Simulation summary

With r2SCAN+rVV10, we obtain for Ni₃P₂Se₈ [P3̄m1] a hull distance of 121 meV/atom, a cohesion energy of 3.52 eV/atom and a ρ of 4.69 g/cm3.
Calculations on C₁₁H₁₄AuCl₄NOS [P1̄] with r2SCAN+rVV10 yield a hull distance of 180 meV/atom, a cohesion energy of 4.39 eV/atom, a ρ of 2.36 g/cm3 and a heat of formation with spin-orbit effects included of -0.229 eV/atom.
With r2SCAN+rVV10, we obtain for K₂NaLiSe₂ [Ibam] a hull distance of 17 meV/atom, a cohesion energy of 3.02 eV/atom and a ρ of 2.82 g/cm3.
With r2SCAN+rVV10, we obtain for Ba₃Bi₂Se₆ [C2/m] a hull distance of 50 meV/atom, a cohesion energy of 4.03 eV/atom, a ρ of 5.99 g/cm3 and a heat of formation with spin-orbit effects included of -1.433 eV/atom.
With r2SCAN, we obtain for Gd₂SCl₄ [C2/c] a hull distance of 2 meV/atom, a cohesion energy of 4.86 eV/atom and a ρ of 4.85 g/cm3.
Calculations on Rb₂TlSbF₆ [R3] with r2SCAN yield a hull distance of 62 meV/atom, a cohesion energy of 3.72 eV/atom, a ρ of 4.93 g/cm3 and a heat of formation with spin-orbit effects included of -2.555 eV/atom.
With r2SCAN, we obtain for BiSb₃O₉ [P2₁/m] a hull distance of 2 meV/atom, a cohesion energy of 4.19 eV/atom, a ρ of 7.22 g/cm3 and a heat of formation with spin-orbit effects included of -1.408 eV/atom.
With r2SCAN, we obtain for RhSF [P2₁/c] a hull distance of 90 meV/atom, a cohesion energy of 4.22 eV/atom and a ρ of 5.90 g/cm3.
With r2SCAN, we obtain for CsScF4 [Pmmn] a hull distance of 0.0 meV/atom, a cohesion energy of 5.27 eV/atom and a ρ of 3.94 g/cm3.
Calculations on TbTeI [Pmmn] with r2SCAN+rVV10 (remark: 4f levels left out) yield a hull distance of 4 meV/atom, a ρ of 6.00 g/cm3 and a heat of formation with spin-orbit effects included of -1.632 eV/atom.
With r2SCAN+rVV10, we obtain for Pb₂Sn₃S₈ [C2/m] a hull distance of 70 meV/atom, a cohesion energy of 3.68 eV/atom, a ρ of 5.15 g/cm3 and a heat of formation with spin-orbit effects included of -0.468 eV/atom.
Calculations on Pb₂VO₂(SeO₃)₂Cl [P2₁] with r2SCAN yield a hull distance of 0.0 meV/atom, a cohesion energy of 4.28 eV/atom, a ρ of 5.88 g/cm3 and a heat of formation with spin-orbit effects included of -1.417 eV/atom. In the lab, Pb2VO2(SeO3)2Cl (monoclinic) shows a density of 5.926 g/cm³ (calculated from X-ray cell).